DFT results

InGa2AlAsP3 [Cm]
functional: r2SCAN+D4
remark: doubtful: it includes the strain energy of another functional's geometry
energy of mixing ΔE_mix (reference states: InGa2AlP4 and InGa2AlAs4, both in space group P-42m): 5.269 meV/atom